Computed values

## AlB2-type NbB2 [P6/mmm]
PBEsol with the coupling to phonons results
electronic heat capacity coefficient γel: 4.06 mJ/(mol K²)
experiment: Sommerfeld coefficient = 2.361 mJ/(mol K²)